Within r²SCANh, PrY3H6 in R-3m is found to have an E$_{form}$ of -0.7 eV per atom.